Calculated properties

Crystal & Symmetry & Functional & Remark & Result \\
\hline
Sc$_4$GeC$_2$Sb & P$\bar{6}$m2 & DFT (r2SCAN) & metallic, and in good metals electrons carry most of the heat & bulk over shear modulus 1.55; longitudinal sound speed 6.48 km/s; transverse sound speed 3.82 km/s; mean sound speed 4.23 km/s; Debye temperature 486 K; minimum lattice thermal conductivity 1.2 W/(m K) \\
CuIrO$_4$ & I4$_1$md & DFT (r2SCAN) & - & sizes of spin moments (with spin-orbit coupling, Cu) 0.75 μB \\
ordered LaIn$_{0.5}$Ga$_{0.5}$ & Fm$\bar{3}$m & N12-SX & - & computed band gap 0.00 eV \\
ordered Ga$_{0.25}$Al$_{0.75}$P & P$\bar{4}$3m & DFT (r2SCAN) & - & electron-phonon coupling λ with 0.1 holes per atom in r2SCAN 0.37; logarithmic mean energy of the phonons that couple with 0.1 holes per atom in r2SCAN 23.3 meV; superconducting temperature by anisotropic theory with 0.1 holes per atom in r2SCAN 0.5 K; superconducting temperature with 0.1 holes per atom in r2SCAN 0.5 K \\
Na$_8$TiAs$_4$ & Fd$\bar{3}$m & DFT (r2SCAN) & - & vibrational free energy (50 K) 27 meV/atom; vibrational free energy (100 K) 23 meV/atom; vibrational free energy (200 K) 3 meV/atom; vibrational free energy (298 K) -29 meV/atom; vibrational free energy (600 K) -171 meV/atom; vibrational free energy (1000 K) -417 meV/atom \\
PbBiMnO6 & P-31c & DFT (r2SCAN) & - & states at the Fermi level 0.23 per eV per atom \\
SrSn$_4$Se$_8$ & R$\bar{3}$m & r2SCAN+rVV10 & - & mean phonon frequency (Sr) 101 cm-1; mean phonon frequency (Sn) 114 cm-1; mean phonon frequency (Se) 122 cm-1 \\
NaICl$_2$ & R$\bar{3}$m & hybrid DFT (HSE06) & - & computed band gap 2.26 eV \\
AgGa$_2$Se$_4$ & P$\bar{4}$2m & r2SCAN+rVV10 & - & resistivity times mean free path along worst axis 102 ×10⁻¹⁶ Ω m² \\
Ca3Rh2H12 & P-3m1 & hybrid DFT (HSE06) & - & computed band gap 3.86 eV \\
Mo$_2$Pd$_3$Pt$_4$ & C2/m & DFT (r2SCAN) & - & computed band gap 0.00 eV \\
Cr2RhB2 & Immm & DFT (r2SCAN) & - & elastic constant (C11) 385 GPa; elastic constant (C12) 135 GPa; elastic constant (C13) 119 GPa; elastic constant (C22) 500 GPa; elastic constant (C23) 47.2 GPa; elastic constant (C33) 267 GPa \\